Computed values

La₂HfO₅ [#15]
functional: r2SCAN
mean La on-site force constant: 199 N/m
mean Hf on-site force constant: 336 N/m
mean O on-site force constant: 159 N/m

Ni₃Rh₈ [#12], (100) surface plane
functional: r2SCAN
γ_surf: 2.58 J/m²